First-principles data

Calculations on C24H20AlCl4P (I-4) with r²SCAN+rVV10 yield an elastic shear modulus of 5.6 GPa, a Young's modulus of 14.6 GPa, a Poisson ratio of 0.30, a density of 1.49 g/cc, a bulk modulus −V(∂P/∂V) of 11.5 GPa and a universal anisotropy of 1.7. With r²SCAN+rVV10, we obtain for Mg₂ZnBi₂ (Ibam, no. 72) an elastic shear modulus of 17.9 GPa, a Young's modulus of 47.5 GPa, a Poisson ratio of 0.32, a density of 7.06 g/cc, a bulk modulus −V(∂P/∂V) of 44.3 GPa and a universal anisotropy of 1.6. With r²SCAN+rVV10, we obtain for BaSrPd₂As₂ (P3̄m1, no. 164) an elastic shear modulus of 30.6 GPa, a Young's modulus of 80.2 GPa, a Poisson ratio of 0.31, a density of 6.62 g/cc, a bulk modulus −V(∂P/∂V) of 67.9 GPa and a universal anisotropy of 0.35. Calculations on La₈NiRh₅ (I4̄, no. 82) with r²SCAN yield an elastic shear modulus of 16.1 GPa, a Young's modulus of 44.3 GPa, a Poisson ratio of 0.38, a density of 7.73 g/cc, a bulk modulus −V(∂P/∂V) of 59.1 GPa and a universal anisotropy of 0.56. With r²SCAN, we obtain for Sc₂TcAl (Fm3̄m, no. 225) an elastic shear modulus of 49 GPa and a Young's modulus of 128 GPa. With r²SCAN, we obtain for BaLaInO4 (Pca21) an elastic shear modulus of 43.7 GPa, a Young's modulus of 116 GPa, a Poisson ratio of 0.32, a density of 6.58 g/cc, a bulk modulus −V(∂P/∂V) of 110 GPa and a universal anisotropy of 0.23. With r²SCAN+rVV10, we obtain for silver tricyanomethanide (Ima2, no. 46) an elastic shear modulus of 4.2 GPa, a Young's modulus of 12.1 GPa, a Poisson ratio of 0.43, a density of 2.77 g/cc, a bulk modulus −V(∂P/∂V) of 21.3 GPa and a universal anisotropy of 8.7. With r²SCAN, we obtain for CrB-type nickel monoboride an elastic shear modulus of 121 GPa, a Young's modulus of 317 GPa, a Poisson ratio of 0.31, a density of 7.31 g/cc, a bulk modulus −V(∂P/∂V) of 276 GPa and a universal anisotropy of 0.28. Experimentally, it has a density of 7.13 g/cm³ (CrB type).